Within r2SCAN shifted to the HSE06 gap with spin–orbit coupling, YBi15Ti12O48 (P1) is found to have an index of refraction at 589 nm along a principal axis tilted 14° from a of 2.47, a 589 nm refractive index for polarization 23° off the c-axis of 2.48 and a refractive index along the b axis at 589 nm of 2.53. Within PET-OMat-S (machine-learned potential), F<sub>6</sub>Mn<sub>2</sub>Pb (P-31m) is found to have a Voigt–Reuss–Hill shear modulus of 21.68 GPa, a Young's modulus E in the Hill approximation of 57.96 GPa, an elastic constant C<sub>11</sub> of 94.72 GPa, an elastic constant C<sub>12</sub> of 51.94 GPa, an elastic constant C<sub>13</sub> of 48.05 GPa and an elastic constant C<sub>33</sub> of 62.70 GPa. Within r2SCAN, Al<sub>6</sub>BaNi (P4/mmm) is found to have a minimum Ni–Al interatomic distance of 2.53 angstrom, a d<sub>NN</sub>(Al–Al) of 2.62 angstrom and a minimum Ba–Al interatomic distance of 3.34 angstrom. Within PBEsol, Sr2Mn4Si3Ge (Amm2) is found to have a density of electronic states g(E) within roughly 0.2 eV on either side of the Fermi level of 0.579 states/eV per atom, a spin polarisation in the vicinity of the Fermi level of -29.91 % and a max. atomic spin moment m<sub>s</sub> of 2.007 Bohr magnetons. Within PBEsol, MgSb<sub>2</sub> (Pna2<sub>1</sub>) is found to have a wavenumber of the lowest-lying optical phonon at the Brillouin zone centre (negative if imaginary) of 24.03 1/cm. Br<sub>4</sub>InKTl<sub>2</sub> (P2/m) was studied in r2SCAN+rVV10, where its absolute value of the nuclear quadrupole coupling constant of indium equals 5.23 MHz and its highest nuclear quadrupole resonance frequency of indium equals 0.863 MHz. Cmcm YGe(001) on P4/nmm CaHBr(001) was studied in r2SCAN+rVV10 (remark: this method failed a lab check: work of separation), where its work per unit area to separate the interface into two free surfaces equals 0.28 J m⁻². BaInBi (P3m1) was studied in r2SCAN shifted to the HSE06 gap with spin–orbit coupling, where its n<sub>⊥c</sub> (λ = 589 nm) equals 3.82 and its refractive index n in the crystallographic c direction at λ = 589 nm equals 3.37. AsAu<sub>2</sub>P<sub>2</sub> (C2/m) was studied in HSE06 with spin–orbit coupling, where its intrinsic Seebeck coefficient at 300 K equals -46 μV K⁻¹, its intrinsic Seebeck coefficient at 600 K equals -30 μV K⁻¹ and its intrinsic Seebeck coefficient at 900 K equals -20 μV K⁻¹. Within PBEsol, RhPtAl2 (Pmmm) is found to have a wavenumber of the lowest-lying optical phonon at the Brillouin zone centre (negative if imaginary) of 96.28 1/cm. Within r2SCAN+U+rVV10, RbSrMnBr5 (C2/c) is found to have an electric field gradient (EFG) V<sub>zz</sub> at rubidium nuclei of 4.05 ×10²¹ V/m², a rubidium electric field gradient (EFG) asymmetry parameter of 0.30, an absolute value of the nuclear quadrupole coupling constant of rubidium of 13.1 MHz, a highest nuclear quadrupole resonance frequency of rubidium of 6.63 MHz, an electric field gradient (EFG) V<sub>zz</sub> at strontium nuclei of -5.79 ×10²¹ V/m² and a strontium electric field gradient (EFG) asymmetry parameter of 0.11. C6O3N6 (P63/m) was studied in r2SCAN+rVV10, where its volume equals 12.6 Å³/atom. Recoil-free γ-ray resonance absorption by gadolinium-155 in GdNiSn (Pnma) was studied in r2SCAN, where its δ(Gd) relative to the SmPd<sub>3</sub> source equals 0.43 mm/s. Within HISS, Te substituting for Se (site 2 of 7) in V2Pt2SSe7 (Pm) (1 in 14) is found to have a total spin moment m<sub>s</sub> of the cell of 4 Bohr magnetons and a max. atomic spin moment m<sub>s</sub> of 1.418 Bohr magnetons. Within r2SCAN, Ga<sub>5</sub>Mg<sub>2</sub>Zn (Pbam) is found to have an electronic density of states at the Fermi level N(E<sub>F</sub>) of 0.32 per eV per atom. GaOTi<sub>2</sub> (R3m) was studied in MACE-MPA-0 (machine-learned potential), where its wavenumber of the lowest-lying optical phonon at the Brillouin zone centre (negative if imaginary) equals 104.9 1/cm. KLiBe2As2 (P-3m1) (on the lattice of KLiBe2P2) was studied in r2SCAN, where its calculated bandgap equals 1.38 eV. Bi4S2TeSeCl4 (Cm) was studied in HSE06+D3, where its volume equals 30.5 Å³/atom. Within r2SCAN, the CrO<sub>6</sub>Sc<sub>2</sub>(1 0 3) surface (I-42m) (on: anion) is found to have an E<sub>ads</sub>(H) on an anion of -0.54 eV. Within r2SCAN, Sr3CaPa2N6 (C2/m) is found to have an electric field gradient (EFG) V<sub>zz</sub> at calcium nuclei of 2.47 ×10²¹ V/m², a calcium electric field gradient (EFG) asymmetry parameter of 0.91, an absolute value of the nuclear quadrupole coupling constant of calcium of 2.43 MHz, a highest nuclear quadrupole resonance frequency of calcium of 0.475 MHz, an electric field gradient (EFG) V<sub>zz</sub> at protactinium nuclei of 38.1 ×10²¹ V/m² and a protactinium electric field gradient (EFG) asymmetry parameter of 0.16. Within r2SCAN with spin–orbit coupling, free holes in GaPSZn (R3m) is found to have a 900 K Seebeck coefficient when doped to 1e+18 carriers per cubic centimeter of 666 μV K⁻¹, a 900 K Seebeck coefficient when doped to 1e+19 carriers per cubic centimeter of 468 μV K⁻¹, a 900 K Seebeck coefficient when doped to 1e+20 carriers per cubic centimeter of 276 μV K⁻¹ and a 900 K Seebeck coefficient when doped to 1e+21 carriers per cubic centimeter of 121 μV K⁻¹. Ba<sub>2</sub>Ca<sub>4</sub>O<sub>8</sub>Ti (I4/mmm) was studied in LDA+U, where its calculated E<sub>g</sub>^dir equals 2.528 eV. Within r2SCAN, NiRh5Pt4 (P4/mmm) is found to have a stiffness matrix element C<sub>11</sub> of 423 GPa, a stiffness matrix element C<sub>12</sub> of 160 GPa, a stiffness matrix element C<sub>13</sub> of 202 GPa, a stiffness matrix element C<sub>33</sub> of 338 GPa, a stiffness matrix element C<sub>44</sub> of 140 GPa and a stiffness matrix element C<sub>66</sub> of 96.5 GPa. Within HSE06, TaAu (Cmcm) is found to have a wavenumber of the lowest-lying optical phonon at the Brillouin zone centre (negative if imaginary) of 50.02 1/cm.